First-principles data

Mg3Pd4Ag intermetallic [R-3m]
functional: r2SCAN meta-GGA
states at the Fermi level per eV per atom of its element (Pd 4d): 0.23
states at the Fermi level per eV per atom of its element (Ag 4d): 0.045

Ti2Fe2Rh2InGa [P-4m2]
functional: r2SCAN meta-GGA
states at the Fermi level per eV per atom of its element (Ti 3d): 0.35
states at the Fermi level per eV per atom of its element (Fe 3d): 0.59
states at the Fermi level per eV per atom of its element (Rh 4d): 0.27
states at the Fermi level per eV per atom of its element (In 5s): 0.012
states at the Fermi level per eV per atom of its element (In 5p): 0.15
states at the Fermi level per eV per atom of its element (Ga 4s): 0.014